{"compound": "Y8Ge3AsTe4", "space_group": "R-3m, No. 166", "method": "r2SCAN+rVV10", "density of states at the Fermi level [per eV per atom]": 0.17}
{"compound": "MoVS4", "space_group": "C2/m, No. 12", "system": "nanosheet, 1L", "method": "rev-vdW-DF2", "cleaving energy [J m⁻²]": 0.43}